Cl6CsK3Rb2 in #12 by r2SCAN+rVV10 -> cell volume 807.4 Å³, number of formula units Z 2
Y2Fe14B in P42/mnm by r2SCAN0 -> unit-cell volume 962.2 Å³, number of atoms in the cell 68